Simulation summary

1. O<sub>6</sub>Ta<sub>2</sub>Ti (P4<sub>2</sub>/mnm, no. 136), spin-paired calculation: r²SCAN formation enthalpy -3.02 eV per atom
2. ZrTi2Ni2Pd2As4 (Pm): r2SCAN with spin–orbit coupling (remark: The undoped crystal's own electrons and holes change the coefficient by 10 μV/K or more up to 10²⁰ per cm³ at 300 K, up to 10²¹ at 600 K and up to 10²¹ at 900 K, and the second set's often at heavier doping and lower temperature too. Those values, of which some even have their sign reversed, hang on the overlap, and on giving electrons and holes the same relaxation time. r2SCAN can close a real gap. HSE06 gives these bands no gap) Seebeck coefficient α at 300 K without doping -8 μV/K, Seebeck coefficient α at 600 K without doping 1 μV/K, Seebeck coefficient α at 900 K without doping 3 μV/K